With HSE06 + SOC, we obtain for electrons in Zr2RuPtSb2 [I-42d] a Seebeck coefficient at 900 K and a carrier concentration of 1e+18 cm⁻³ of -717 uV/K, a Seebeck coefficient at 900 K and a carrier concentration of 1e+19 cm⁻³ of -519 uV/K, a Seebeck coefficient at 900 K and a carrier concentration of 1e+20 cm⁻³ of -324 uV/K and a Seebeck coefficient at 900 K and a carrier concentration of 1e+21 cm⁻³ of -153 uV/K.

With r2SCAN + SOC, we obtain for conduction-band electrons in monoclinic K$_2$ZrGe$_2$O$_7$ [C2/c, No. 15] a Seebeck coefficient at 900 K and a carrier concentration of 1e+18 cm⁻³ of -571 uV/K, a Seebeck coefficient at 900 K and a carrier concentration of 1e+19 cm⁻³ of -375 uV/K, a Seebeck coefficient at 900 K and a carrier concentration of 1e+20 cm⁻³ of -196 uV/K and a Seebeck coefficient at 900 K and a carrier concentration of 1e+21 cm⁻³ of -83 uV/K.

With r2SCAN + SOC, we obtain for valence-band holes in monoclinic Mg$_3$In$_2$F$_8$ [C2/m, No. 12] a Seebeck coefficient at 900 K and a carrier concentration of 1e+18 cm⁻³ of 709 uV/K, a Seebeck coefficient at 900 K and a carrier concentration of 1e+19 cm⁻³ of 511 uV/K, a Seebeck coefficient at 900 K and a carrier concentration of 1e+20 cm⁻³ of 313 uV/K and a Seebeck coefficient at 900 K and a carrier concentration of 1e+21 cm⁻³ of 125 uV/K.

With r2SCAN + SOC, we obtain for conduction-band electrons in cubic Sr$_2$AgBi [Fm-3m, No. 225] (remark: The undoped crystal's own electrons and holes change the coefficient by 10 μV/K or more up to 10¹⁹ per cm³ at 300 K, up to 10²⁰ at 600 K and up to 10²⁰ at 900 K, and the second set's often at heavier doping and lower temperature too. Those values hang on the gap, and on giving electrons and holes the same relaxation time. r2SCAN usually makes a gap too narrow. HSE06 gives these bands a gap of 0.04 eV) a Seebeck coefficient at 900 K and a carrier concentration of 1e+18 cm⁻³ of -29 uV/K, a Seebeck coefficient at 900 K and a carrier concentration of 1e+19 cm⁻³ of -42 uV/K, a Seebeck coefficient at 900 K and a carrier concentration of 1e+20 cm⁻³ of -138 uV/K and a Seebeck coefficient at 900 K and a carrier concentration of 1e+21 cm⁻³ of -125 uV/K.

Calculations on electrons in Hg3SeS2 [Cc] with r2SCAN + SOC (remark: The undoped crystal's own electrons and holes change the coefficient by 10 μV/K or more up to 10¹⁸ per cm³ at 300 K, up to 10¹⁹ at 600 K and up to 10¹⁹ at 900 K, and the second set's often at heavier doping and lower temperature too. Those values hang on the overlap, and on giving electrons and holes the same relaxation time. r2SCAN can close a real gap) yield a Seebeck coefficient at 900 K and a carrier concentration of 1e+18 cm⁻³ of -34 uV/K and a Seebeck coefficient at 900 K and a carrier concentration of 1e+19 cm⁻³ of -55 uV/K.

Calculations on electrons in 4H-AlN [P63mc] with r2SCAN + SOC yield a Seebeck coefficient at 900 K and a carrier concentration of 1e+18 cm⁻³ of -635 uV/K, a Seebeck coefficient at 900 K and a carrier concentration of 1e+19 cm⁻³ of -438 uV/K, a Seebeck coefficient at 900 K and a carrier concentration of 1e+20 cm⁻³ of -246 uV/K and a Seebeck coefficient at 900 K and a carrier concentration of 1e+21 cm⁻³ of -96 uV/K.

With HSE06 + SOC, we obtain for valence-band holes in orthorhombic MgZn$_2$S$_3$ [Cmc2$_1$, No. 36] a Seebeck coefficient at 900 K and a carrier concentration of 1e+18 cm⁻³ of 753 uV/K, a Seebeck coefficient at 900 K and a carrier concentration of 1e+19 cm⁻³ of 554 uV/K, a Seebeck coefficient at 900 K and a carrier concentration of 1e+20 cm⁻³ of 358 uV/K and a Seebeck coefficient at 900 K and a carrier concentration of 1e+21 cm⁻³ of 172 uV/K.

Calculations on valence-band holes in monoclinic KSbB$_2$O$_6$ [Cc, No. 9] with r2SCAN + SOC (remark: The holes are so heavy that they may hop rather than move in bands, which the calculation assumes) yield a Seebeck coefficient at 900 K and a carrier concentration of 1e+18 cm⁻³ of 798 uV/K, a Seebeck coefficient at 900 K and a carrier concentration of 1e+19 cm⁻³ of 599 uV/K, a Seebeck coefficient at 900 K and a carrier concentration of 1e+20 cm⁻³ of 401 uV/K and a Seebeck coefficient at 900 K and a carrier concentration of 1e+21 cm⁻³ of 202 uV/K.